Computed values

Compound, Symmetry, Method, ΔE_f [eV atom⁻¹]
Sr2Pd2Sb3, Cmcm, r2SCAN+rVV10, -0.8
LaPdPtAl, No. 187, r2SCAN, -1.1
IrCuZn, No. 156, r2SCAN, -0.1
LaInAs₂, No. 156, r2SCAN+rVV10, -0.9